Calculated properties

Calculations on C4H9CdCl3N2O in P21/c with r²SCAN+rVV10 yield a computed lowest direct bandgap of 4.73 eV. Calculations on Sr2BiF2 in I4/mmm with r²SCAN+rVV10, from the optical spectrum yield a free-carrier plasma frequency ωp of 4.40 eV. Calculations on Zr2V3Ru in R-3m with r²SCAN yield an average net Bader charge per Zr atom of 1.20 e, an average net Bader charge per V atom of -0.04 e and an average net Bader charge per Ru atom of -2.28 e. Calculations on the Cr/β-Ga2O3(010) metal-semiconductor junction with r²SCAN with HSE06 band edges (remark: this method failed its lab check) yield an Ec − EF at the interface of 0.20 eV and an EF − Ev at the interface of 3.99 eV. Calculations on Zr2CoIr3In2 in C222 (+1% (010) biaxial strain) with GGA-PBEsol yield a lowest zone-center optical phonon frequency (negative if imaginary) of 37.25 cm⁻¹. With r²SCAN, we obtain for Ce2N2H in P-3m1 a reflectivity (450 nm) of 35 %, a reflectivity (550 nm) of 33 %, a reflectivity (633 nm) of 32 % and a reflectivity (650 nm) of 31 %. With r²SCAN+rVV10, we obtain for TlBaTeBr in R-3m a mn* parallel to the (001) plane of 0.73 m0 and an electron mass parallel to the c-axis of 6.4 m0. Calculations on YPtAs in P63/mmc with r²SCAN yield a DOS at the Fermi level (SOC included) of 0.24 per eV per atom. Calculations on chalcopyrite CuBS2 with GW (G0W0 from r²SCAN) yield a renormalisation factor Z at the valence-band maximum of 0.74 and a renormalisation factor Z at the conduction-band minimum of 0.80. Calculations on CaCrMnP2 in I-4m2 (+3% (100) biaxial strain) with r²SCAN (remark: doubtful) yield a lowest zone-center optical phonon frequency (negative if imaginary) of 114.8 cm⁻¹. With r²SCAN+U, we obtain for Ni3O4 in Cmmm a total magnetic moment per atom of 0.00 μB per atom. With r²SCAN+rVV10, we obtain for Pd5BiSe2 in I4/mmm a Vzz at the Bi nucleus of 8.17 ×10²¹ V/m², an electric field gradient asymmetry η at the bismuth nucleus of 0.00, an abs(CQ) for Bi of 83.3 MHz, a maximum bismuth nuclear quadrupole resonance (NQR) frequency of 13.9 MHz, a Vzz at the Se nucleus of 5.14 ×10²¹ V/m² and an electric field gradient asymmetry η at the selenium nucleus of 0.00.